1. TiSn$_3$Sb$_5$ (space group Pma2): r²SCAN+rVV10 volumetric mass density 7.00 g cm⁻³, energy above the convex hull of competing phases 59 meV atom⁻¹, atomisation energy per atom 3.36 eV per atom, electronic DOS g(E$_F$) 0.34 per eV per atom